Simulation summary

Formula, Space group, Functional, Lowest zone-center optical phonon frequency (negative if imaginary) [cm-1]
Cs2ScRuO6, Fm-3m, MACE-MPA-0 (machine-learned potential), 66.67